Formula; Space group; System; Method; Cell volume per atom [Å³ per atom]
C10H12O2; P-1; -; r2SCAN+rVV10; 9.1
MoIr5RhGa; Pmmm, #47; -; r2SCAN; 14.2
ZnCr2Se2S2; F-43m, #216; -; r2SCAN; 19.3
In2Al3P2Sb3; R3m, #160; P = 0.5 GPa; HSE06; 27.5